With DFT-r2SCAN, we obtain for Fe6Ga5 (C2/m) (at 600 K) an upper cut-off frequency enclosing 50% of the integrated spectral thermal conductivity κ(ω) for 100 nm grains of 56 1/cm and an upper cut-off frequency enclosing 90% of the integrated spectral thermal conductivity κ(ω) for 100 nm grains of 179 1/cm.
With r²SCAN+rVV10, we obtain for a-SiO₂-K₂O-MgO (molar ratio 62.1:13:24.9) (remark: a learned potential made the glass; this method failed its lab check; its conductivities tend to be low) a thermal conductivity (Allen-Feldman, 600 K) of 0.870 W m⁻¹ K⁻¹.
With DFT-HSE06, we obtain for Tl₂RuCl₂Br₄ (C2/m, monoclinic) (-1.5% equibiaxial strain in (010)) a magnetic moment of 0.22 Bohr magnetons per atom.
Calculations on RuIr₇ (Fm3̄m, cubic) with DFT-r2SCAN yield a volume of 14.1 A^3/atom.
Calculations on C₇H₅AgN₄ (P2₁/c, monoclinic) with r²SCAN+rVV10 yield an energy above hull (E_hull) of 290 meV atom⁻¹, a cohesive energy per atom of 5.05 eV atom⁻¹ and a D_calc of 2.44 g/cm3.
With DFT-r2SCAN, we obtain for Hf6RuAs2 (P-62m) a Vzz(Ru) of 18.2 ×10²¹ V/m², an asymmetry parameter of the electric field gradient at Ru of 0.00, a magnitude of e²qQ/h at the Ru site of 202 MHz, a position of the highest-frequency peak in the ruthenium NQR spectrum of 60.7 MHz, a Vzz(As) of -3.03 ×10²¹ V/m² and an asymmetry parameter of the electric field gradient at As of 0.00.
Calculations on Mg₃Ga₁₁ (Immm, orthorhombic) with DFT-r2SCAN yield a lightness in the CIE L*a*b* color space of 92, an a* (CIELAB colour) of 0.00, a b* value of 0.00 and a CIELAB chroma of 0.00.
Calculations on ThRhGa (P-62m) with DFT-r2SCAN yield a reflectivity at 450 nm of 49 %, a reflectivity at 550 nm of 50 %, a reflectivity at 633 nm of 53 % and a reflectivity at 650 nm of 54 %.
With SCAN, we obtain for Na2Zn3(SeO3)4 (C2/c) a calculated band-gap energy of 3.99 eV.
With DFT-r2SCAN, we obtain for LaBi₂O₄Cl(1 0 0) (P2₁/c, monoclinic) a surface ionisation energy of 6.64 eV.
With DFT-r2SCAN, we obtain for Ba₂NiPdZn₆ (Fm3̄m, cubic) a closest Ni–Zn contact distance of 2.32 Å, a closest Pd–Zn contact distance of 2.48 Å and a closest Ba–Zn contact distance of 3.40 Å.
Calculations on xenon (Im3̄m, cubic) with HSE06+BSE yield a lowest direct exciton binding energy of 1.585 eV, an energy of the lowest optically active exciton of 5.793 eV and a refractive index at 589 nm including excitonic effects of 1.596. In experiments on Xe (solid, Fm-3m), the exciton binding energy is 1 eV (Γ(3/2) exciton series, VUV absorption exciton series) and the refractive index is 1.49 (at 488 nm, 60 K).
Calculations on Ba₂Li₃Se₂Te₂ (I4/mmm, tetragonal) with DFT-PBEsol yield an enthalpy of formation of -1.22 eV atom⁻¹.
Calculations on Cs₂SnBr₅F (I4mm, tetragonal) with r²SCAN+rVV10 yield an enthalpy of formation of -1.70 eV atom⁻¹.
With DFT-PBEsol, we obtain for Ti₈Ir₃Ag (P4/mmm, tetragonal) (lattice parameters set to Ti₈Co₃Ag values) a D(E) averaged from about 0.4 eV below to about 0.4 eV above EF of 0.504 states/eV per atom.
With DFT-HSE06, we obtain for RbCaPuBr₆ (P3̄1c, trigonal) a calculated min. direct gap of 3.53 eV.